DFT results

DFT-r2SCAN run on hexagonal intermetallic TiPtAl (P-62m) finished: average Bader volume per Ti atom = 10.2 Å3, average Bader volume per Pt atom = 30.2 Å3, average Bader volume per Al atom = 7.2 Å3
r²SCAN with HSE06 band edges run on rhombohedral lithium tantalum oxide Li7TaO6 (R3), H_i defect finished: (1+/1-) CTL above the VBM = 4.31 eV, (1+/1-) CTL below the CBM = 1.78 eV
r²SCAN+rVV10 run on hexagonal barium palladium telluride BaPdTe (P6_3/mmc) finished: V_zz(Ba) = -2.01 ×10²¹ V/m², Ba-site field-gradient asymmetry parameter = 0.00, unsigned quadrupole coupling constant (QCC) of Ba = 11.5 MHz, highest NQR transition frequency for Ba = 5.73 MHz, V_zz(Te) = -18.3 ×10²¹ V/m², Te-site field-gradient asymmetry parameter = 0.00
DFT-r2SCAN run on tetragonal barium zirconium nitride BaZrN2 (P4/nmm) finished: average energy of the polar longitudinal-optic modes = 49 meV